Computed values

r2SCAN run on CrHfN2 (space group I41/amd) finished: interband ε2 (3 eV) = 4.4, interband ε2 (5 eV) = 7.4
r2SCAN run on ZrAgZn (space group P-6m2) finished: interband ε2 (0.5 eV) = 40, interband ε2 (0.75 eV) = 44, interband ε2 (1 eV) = 31, interband ε2 (1.25 eV) = 34, interband ε2 (1.5 eV) = 36, interband ε2 (2 eV) = 26
r2SCAN run on Zr3Mn2Fe (space group P4/mmm) finished: interband ε2 (3 eV) = 14, interband ε2 (5 eV) = 9.9
r2SCAN run on Mg2IrPd (space group Fm-3m) finished: interband ε2 (0.5 eV) = 25, interband ε2 (0.75 eV) = 30, interband ε2 (1 eV) = 29, interband ε2 (1.25 eV) = 27, interband ε2 (1.5 eV) = 23, interband ε2 (2 eV) = 15